DFT results

r2SCAN+U gives CrSrKF₆ (P3̄1c) an EFG V_zz (F) of 7.49 ×10²¹ V/m² and an asymmetry parameter of the electric field gradient at F of 0.19. r²SCAN gives FeMn₈Nb₃ (P3m1) an EFG V_zz (Fe) of -1.72 ×10²¹ V/m² and an asymmetry parameter of the electric field gradient at Fe of 0.46. r2SCAN+rVV10 predicts that BaTlNaCl₆ (P312) has an EFG V_zz (Na) of 0.116 ×10²¹ V/m², an asymmetry parameter of the electric field gradient at Na of 0.00, a magnitude of C_Q(Na) of 0.292 MHz, a Na NQR frequency ν_NQR (highest line) of 0.146 MHz, an EFG V_zz (Tl) of -0.69 ×10²¹ V/m² and an asymmetry parameter of the electric field gradient at Tl of 0.00. r2SCAN+rVV10 predicts that PaSr₂Rb₃Te₆ (C2/m) has an EFG V_zz (Sr) of 1.17 ×10²¹ V/m², an asymmetry parameter of the electric field gradient at Sr of 0.26, a magnitude of C_Q(Sr) of 8.62 MHz, a Sr NQR frequency ν_NQR (highest line) of 1.43 MHz, an EFG V_zz (Pa) of 0.41 ×10²¹ V/m² and an asymmetry parameter of the electric field gradient at Pa of 0.58. r2SCAN+rVV10 gives Ba5SnCl5 (C2/m) an EFG V_zz (Sn) of 5.34 ×10²¹ V/m² and an asymmetry parameter of the electric field gradient at Sn of 0.98. r²SCAN gives Pt₂Li₃Si (I4₁/amd) an EFG V_zz (Si) of 1.61 ×10²¹ V/m² and an asymmetry parameter of the electric field gradient at Si of 0.00. r²SCAN gives Ti2WC3 (C2/m) an EFG V_zz (W) of -5.48 ×10²¹ V/m² and an asymmetry parameter of the electric field gradient at W of 0.03. r²SCAN predicts that Mg2Ag9Zn (P4/mmm) has an EFG V_zz (Mg) of 0.06 ×10²¹ V/m², an asymmetry parameter of the electric field gradient at Mg of 0.00, a magnitude of C_Q(Mg) of 0.309 MHz, a Mg NQR frequency ν_NQR (highest line) of 0.093 MHz, an EFG V_zz (Zn) of -0.34 ×10²¹ V/m² and an asymmetry parameter of the electric field gradient at Zn of 0.00. r²SCAN predicts that AlCuCa (Pbcm) has an EFG V_zz (Ca) of 1.54 ×10²¹ V/m², an asymmetry parameter of the electric field gradient at Ca of 0.93, a magnitude of C_Q(Ca) of 1.52 MHz, a Ca NQR frequency ν_NQR (highest line) of 0.296 MHz, an EFG V_zz (Cu) of 2.45 ×10²¹ V/m² and an asymmetry parameter of the electric field gradient at Cu of 0.83. r2SCAN+rVV10 predicts that Ba6As3O2 (I4/mmm) has an EFG V_zz (O) of 0.32 ×10²¹ V/m², an asymmetry parameter of the electric field gradient at O of 0.00, a magnitude of C_Q(O) of 0.197 MHz and an O NQR frequency ν_NQR (highest line) of 0.059 MHz. r²SCAN gives AlGaCuNb (Pmmm) an EFG V_zz (Al) of 3.02 ×10²¹ V/m², an asymmetry parameter of the electric field gradient at Al of 0.49, a magnitude of C_Q(Al) of 10.7 MHz and an Al NQR frequency ν_NQR (highest line) of 3.08 MHz. r2SCAN+rVV10 gives Ba2Ta2S7 (C2/m) an EFG V_zz (Ba) of -9.16 ×10²¹ V/m², an asymmetry parameter of the electric field gradient at Ba of 0.21, a magnitude of C_Q(Ba) of 52.3 MHz, a Ba NQR frequency ν_NQR (highest line) of 26.3 MHz, an EFG V_zz (Ta) of 12.4 ×10²¹ V/m² and an asymmetry parameter of the electric field gradient at Ta of 0.46.